Calculated properties

AM05 run on half-Heusler HfPtGe (F-43m), +2.4% uniaxial strain along [001] finished: average electron effective mass = 1.05 m_0
r2SCAN run on rhombohedral LuMo₆Se₈ (No. 148) finished: crystal density = 7.52 g/cm^3, decomposition energy (negative if stable) = 33 meV atom⁻¹, E_coh per atom = 4.69 eV/atom, density of states at the Fermi level = 0.49 per eV per atom
r²SCAN+D4 run on tetragonal HSF (No. 82) finished: formation energy from the elements = -0.90 eV/atom
AM05 run on rhombohedral TiNbC (No. 160) (remark: doubtful: it includes the strain energy of another functional's geometry) finished: formation energy from the elements = -0.58 eV/atom
r²SCAN+rVV10 run on orthorhombic KNb₃O₄N₂ (No. 38) finished: crystal density = 4.33 g/cm^3, decomposition energy (negative if stable) = 453 meV atom⁻¹, E_coh per atom = 6.08 eV/atom
PBEsol run on hexagonal KAcO₂ (No. 194) finished: cell volume per atom = 19.9 A^3/atom
r2SCAN run on monoclinic RbCr₅Te₂Se₆ (No. 12) finished: theoretical bandgap = 0.28 eV
PBE run on trigonal CaBeSbH (No. 156) finished: cell volume per atom = 17.4 A^3/atom
PBEsol+D3 run on tetragonal InGa₃P₄ (No. 115) (remark: doubtful) finished: average electron effective mass = 0.10 m_0
G₀W₀@r²SCAN run on monoclinic LiCuO₂ (No. 14) finished: offset of the lowest direct bandgap above the fundamental bandgap in one-shot GW before excitonic corrections = 0.07 eV
r²SCAN, from the Fermi surface run on half-Heusler TiFeSb finished: average plasma frequency = 3.17 eV
r2SCAN run on tetragonal Sr₅Mn₂Sn₂Te₃ (No. 139) finished: magnetic moment per atom = 0.00 μB/atom
PBEsol, Reuss's bound at 300 K run on Li4B3N3Se2 (R32) finished: PBEsol Reuss bulk modulus K_R at 300 K = 16 GPa
PBE run on Li3Ca2Mg (P63/mmc) finished: theoretical bandgap = 0.00 eV
PBEsol run on cubic Cu₂O (No. 224), -1% equibiaxial strain in (001) finished: crystal density = 6.285 g/cm^3, average nearest-neighbour interatomic distance = 1.831 Å, shortest O–neighbor distance in the first coordination shell = 1.831 Å, longest O bond length in the first coordination shell = 1.831 Å, strain along the (001) plane normal = 1.778 %; vs measured: unstrained Cu2O (cuprite, Pn-3m): density = 6.1 g/cm³ (specific gravity)
r2SCAN run on antifluorite Rh₂P finished: N(E) within ~0.2 eV of E_F = 0.299 states/eV per atom, average v_F = 9.125 10⁵ m/s, direction-averaged ω_p = 6.824 eV, (ρλ)_avg over directions = 9.689 10⁻¹⁶ Ω m²